monoclinic MnNi3O5 [C2/m, monoclinic] by r2SCAN+U (remark: the magnetic order is undecided) → total spin moment 3.00 μB/formula unit
rhombohedral TiSiTe3 [R-3, rhombohedral] by r2SCAN+rVV10 → magnetic moment 0.00 μB/formula unit
tetragonal EuCs2Cl4 [I4/mmm, tetragonal] by r2SCAN+rVV10 → total magnetization per formula unit 7.0 μB
CrAu7Bi [C2/m] by r²SCAN → magnetic moment per formula unit 0.00 μB
cubic AgCu4Ti [F-43m, cubic] by r²SCAN → total magnetic moment per formula unit 0.00 μB
tetragonal Ru2LaSi2 [I4/mmm, tetragonal] by r²SCAN → total spin moment 0.00 μB per formula unit
hexagonal Fe3VTa2 [P6_3/mmc, hexagonal] by PBEsol+SOC (remark: other calculations of this phase find no net moment) → total spin moment 2.13 μB/formula unit
rhombohedral silicon hexaboride [R-3m, rhombohedral] by r²SCAN → M_tot 0.55 μB per formula unit
AgScHfSe4 [P4122] by HSE → magnetic moment 0.00 μB per formula unit
Ir2Se2BrCl [Pmc21] by r2SCAN+rVV10 → total spin moment per formula unit 0.00 μB
orthorhombic TaTiO4 [Pnc2, orthorhombic] by GGA-PBEsol (remark: another spin order may be lower) → total magnetic moment 0.97 μB per formula unit
rhombohedral Fe2AsBr [R3m, rhombohedral] by SCAN (remark: not the ground state) → total magnetic moment 5.21 μB/formula unit
monoclinic Mo2CrK3O6 [C2/m, monoclinic] by r²SCAN (remark: not the ground state; doubtful: the cell isn't fully relaxed) → total spin moment per formula unit 7.00 μB
CdCl2-type nickel(II) iodide by HSE (remark: in its own antiferromagnetic order) → total magnetic moment 0.00 μB per formula unit
hexagonal SnCuTi [P6_3mc, hexagonal] by r²SCAN (remark: the magnetic order is undecided) → net magnetic moment 0.00 μB/formula unit
Sc3RuBr4 [Pnma] by r²SCAN → net moment 0.00 μB/formula unit
pure-silica zeolite A (silicon dioxide) by r²SCAN → net magnetic moment 0.00 μB per formula unit
Ba3Ru2CrO9 [P63/mmc] by PBE+U → magnetic moment 0.00 μB/formula unit
Cs2NaLi2I5 [C2/m] by r2SCAN+rVV10 → total magnetic moment 0.00 μB per formula unit
antiperovskite TlCa3N by GGA-PBE → total spin moment per formula unit 0.00 μB
monoclinic ZrHf3O [Cm, monoclinic] by r²SCAN → magnetic moment per formula unit 0.00 μB
orthorhombic NiTh [Cmcm, orthorhombic] by r²SCAN (remark: the magnetic order is undecided) → magnetic moment per formula unit 0.13 μB
orthorhombic Fe3Co13 [Amm2, orthorhombic] by GGA-PBEsol (remark: another spin order may be lower) → net moment per formula unit 28.17 μB
rhombohedral Mn2CrBa3O9 [R3m, rhombohedral] by r²SCAN (remark: another spin order may be lower) → magnetic moment 2.00 μB per formula unit
BaZn(BO3)F [P-6] by r²SCAN → magnetic moment 0.00 μB per formula unit
FeOCl-type zirconium nitride iodide by rev-vdW-DF2 → total spin moment per formula unit 0.00 μB
rhombohedral GeIrO4 [R-3m, rhombohedral] by r²SCAN (remark: the magnetic order is undecided) → total spin moment 0.38 μB per formula unit
tetragonal titanium diarsenide [I4/mcm, tetragonal] by r²SCAN → magnetic moment per formula unit 0.00 μB
tetragonal FeCuRbTe2 [I-4m2, tetragonal] by r²SCAN (remark: not the ground state) → total magnetization per formula unit 4.0 μB
glaserite-type Mo2NaCs3O8 by r²SCAN → net moment per formula unit 0.00 μB
cubic RhMgBa2O6 [Fm-3m, cubic] by rSCAN (remark: not the ground state) → magnetic moment per formula unit 3.01 μB
tetragonal Hf2Te [I4/mmm, tetragonal] by r2SCAN+rVV10 → magnetic moment 0.00 μB per formula unit